DFT results

[r2SCAN meta-GGA] tetragonal Y-Ni-Al compound YNi4Al8 (space group I4/mmm, #139): distance to the convex hull = 6 meV/atom, atomization energy per atom = 4.58 eV atom⁻¹, DOS at EF = 0.33 per eV per atom, unrenormalised electronic heat capacity coefficient = 10.3 mJ/(mol K²), crystallographic density Dx = 4.87 g/cm3
[PBEsol+DMFT] MnMoCo2 (space group P4/mmm): Sommerfeld constant = 26.192 mJ/(mol K²)
[r2SCAN+rVV10] rhombohedral CrSe2 (chromium selenide) (space group R3m, #160): lattice vibrational entropy at 50 K = 8.1 J/(mol K), lattice vibrational entropy at 100 K = 29.1 J/(mol K), lattice vibrational entropy at 200 K = 66.6 J/(mol K), lattice vibrational entropy at 298 K = 93.0 J/(mol K), lattice vibrational entropy at 600 K = 143.4 J/(mol K), lattice vibrational entropy at 1000 K = 180.9 J/(mol K)
[r2SCAN meta-GGA] hexagonal Nb6CoAs2 (niobium cobalt arsenide) (space group P-62m, #189): distance to the convex hull = 48 meV/atom, atomization energy per atom = 5.87 eV atom⁻¹, DOS at EF = 0.83 per eV per atom, unrenormalised electronic heat capacity coefficient = 17.55 mJ/(mol K²), crystallographic density Dx = 8.55 g/cm3